Calculated properties

* W-Al compound W<sub>2</sub>Al (space group P-3m1): r²SCAN magnetic moment 0.00 μB/formula unit